{"compound": "thulium iron oxide (TmFeO₃)", "space_group": "P6₃cm", "method": "r²SCAN+U", "elastic shear modulus [GPa]": 81.5, "Young's modulus of elasticity [GPa]": 213, "Poisson coefficient": 0.30, "D_calc [g cm⁻³]": 7.50, "bulk modulus (K) [GPa]": 180, "universal anisotropy index A^U": 0.19, "expt.": "TmFeO3 (orthorhombic perovskite, Pnma): density 8.15 g/cm³"}
{"compound": "Sc6InAl5", "space_group": "Immm", "method": "r²SCAN", "elastic shear modulus [GPa]": 41.5, "Young's modulus of elasticity [GPa]": 106, "Poisson coefficient": 0.28, "D_calc [g cm⁻³]": 3.65, "bulk modulus (K) [GPa]": 80.0, "universal anisotropy index A^U": 7.6}
{"compound": "Gd2Au2Sn", "space_group": "P4/mbm", "method": "r²SCAN", "elastic shear modulus [GPa]": 34.2, "Young's modulus of elasticity [GPa]": 90.6, "Poisson coefficient": 0.33, "D_calc [g cm⁻³]": 11.4, "bulk modulus (K) [GPa]": 87.2, "universal anisotropy index A^U": 0.28}
{"compound": "NaTiF4", "space_group": "Pbcn", "method": "r²SCAN+U", "elastic shear modulus [GPa]": 24, "Young's modulus of elasticity [GPa]": 63}
{"compound": "Zr-Au-Sn compound Zr₃Au₄Sn₄", "space_group": "I4̄2m", "method": "r²SCAN", "elastic shear modulus [GPa]": 41.9, "Young's modulus of elasticity [GPa]": 111, "Poisson coefficient": 0.32, "D_calc [g cm⁻³]": 9.54, "bulk modulus (K) [GPa]": 102, "universal anisotropy index A^U": 0.38}
{"compound": "Ti-Fe-Zn compound TiFeZn", "space_group": "I4mm", "method": "r²SCAN", "elastic shear modulus [GPa]": 30.3, "Young's modulus of elasticity [GPa]": 83.5, "Poisson coefficient": 0.38, "D_calc [g cm⁻³]": 6.72, "bulk modulus (K) [GPa]": 115, "universal anisotropy index A^U": 22}
{"compound": "Ti₂ON₂", "space_group": "P1", "method": "r²SCAN", "elastic shear modulus [GPa]": 115, "Young's modulus of elasticity [GPa]": 295, "Poisson coefficient": 0.29, "D_calc [g cm⁻³]": 4.43, "bulk modulus (K) [GPa]": 231, "universal anisotropy index A^U": 0.01}
{"compound": "bismuth rhenium oxide (Bi₃Re₃O₁₁)", "space_group": "Pn3̄", "method": "r²SCAN", "elastic shear modulus [GPa]": 78, "Young's modulus of elasticity [GPa]": 201}
{"compound": "V-Mo-Al compound V₂Mo₈Al", "space_group": "C2/m", "method": "r²SCAN", "elastic shear modulus [GPa]": 94.2, "Young's modulus of elasticity [GPa]": 250, "Poisson coefficient": 0.33, "D_calc [g cm⁻³]": 8.99, "bulk modulus (K) [GPa]": 239, "universal anisotropy index A^U": 0.08}
{"compound": "Nb-Ni-Al compound Nb₂Ni₂Al", "space_group": "Cmmm", "method": "r²SCAN", "elastic shear modulus [GPa]": 72.7, "Young's modulus of elasticity [GPa]": 193, "Poisson coefficient": 0.33, "D_calc [g cm⁻³]": 7.71, "bulk modulus (K) [GPa]": 184, "universal anisotropy index A^U": 0.87}
{"compound": "Ge7As6", "space_group": "C2/m", "method": "r²SCAN", "elastic shear modulus [GPa]": 13, "Young's modulus of elasticity [GPa]": 30}
{"compound": "Zr-Cu-Sn compound Zr₂Cu₂Sn", "space_group": "Cmmm", "method": "r²SCAN", "elastic shear modulus [GPa]": 52.9, "Young's modulus of elasticity [GPa]": 139, "Poisson coefficient": 0.31, "D_calc [g cm⁻³]": 7.92, "bulk modulus (K) [GPa]": 120, "universal anisotropy index A^U": 0.81}
{"compound": "Y5SbAs4", "space_group": "I4/m", "method": "r²SCAN+rVV10", "elastic shear modulus [GPa]": 53.5, "Young's modulus of elasticity [GPa]": 131, "Poisson coefficient": 0.22, "D_calc [g cm⁻³]": 5.65, "bulk modulus (K) [GPa]": 79.0, "universal anisotropy index A^U": 0.63}
{"compound": "Zr-Au-Ga compound Zr₂AuGa", "space_group": "Amm2", "method": "r²SCAN", "elastic shear modulus [GPa]": 44, "Young's modulus of elasticity [GPa]": 118}
{"compound": "pyrochlore V₂Tm₂O₇", "method": "r²SCAN+U", "elastic shear modulus [GPa]": 105, "Young's modulus of elasticity [GPa]": 272, "Poisson coefficient": 0.29, "D_calc [g cm⁻³]": 7.55, "bulk modulus (K) [GPa]": 220, "universal anisotropy index A^U": 0.14}
{"compound": "InNbSeS", "space_group": "P3m1", "method": "r²SCAN", "elastic shear modulus [GPa]": 25.4, "Young's modulus of elasticity [GPa]": 65.1, "Poisson coefficient": 0.28, "D_calc [g cm⁻³]": 5.92, "bulk modulus (K) [GPa]": 48.6}
{"compound": "LiNbO3-type SnMnO₃", "method": "r²SCAN", "elastic shear modulus [GPa]": 80, "Young's modulus of elasticity [GPa]": 209}
{"compound": "La2Pd4Zn5", "space_group": "Fmmm", "method": "r²SCAN", "elastic shear modulus [GPa]": 33.1, "Young's modulus of elasticity [GPa]": 89.4, "Poisson coefficient": 0.35, "D_calc [g cm⁻³]": 8.22, "bulk modulus (K) [GPa]": 98.6, "universal anisotropy index A^U": 0.21}
{"compound": "Ba-Ag-In compound Ba₂Ag₆In", "space_group": "P3̄m1", "method": "r²SCAN", "elastic shear modulus [GPa]": 14.1, "Young's modulus of elasticity [GPa]": 38.6, "Poisson coefficient": 0.37, "D_calc [g cm⁻³]": 7.66, "bulk modulus (K) [GPa]": 49.6, "universal anisotropy index A^U": 1.6}
{"compound": "Sr-Sc-Ga compound SrScGa₄", "space_group": "P6/mmm", "method": "r²SCAN", "elastic shear modulus [GPa]": 44.6, "Young's modulus of elasticity [GPa]": 108, "Poisson coefficient": 0.21, "D_calc [g cm⁻³]": 5.21, "bulk modulus (K) [GPa]": 60.5, "universal anisotropy index A^U": 0.40}
{"compound": "In₆Se₃S₂", "space_group": "R3̄m", "method": "r²SCAN+rVV10", "elastic shear modulus [GPa]": 18, "Young's modulus of elasticity [GPa]": 48}
{"compound": "Er₂Ba₃O₅Cl₂", "space_group": "I4/mmm", "method": "r²SCAN", "elastic shear modulus [GPa]": 37.0, "Young's modulus of elasticity [GPa]": 95.2, "Poisson coefficient": 0.29, "D_calc [g cm⁻³]": 6.24, "bulk modulus (K) [GPa]": 70.8, "universal anisotropy index A^U": 0.75}
{"compound": "lanthanum cobalt nitride (LaCoN₃)", "space_group": "P1̄", "method": "r²SCAN", "elastic shear modulus [GPa]": 25.7, "Young's modulus of elasticity [GPa]": 69.0, "Poisson coefficient": 0.34, "D_calc [g cm⁻³]": 5.17, "bulk modulus (K) [GPa]": 61.7, "universal anisotropy index A^U": 3.4}
{"compound": "BaU2O6", "space_group": "Pbcn", "method": "r²SCAN+U", "elastic shear modulus [GPa]": 36, "Young's modulus of elasticity [GPa]": 92}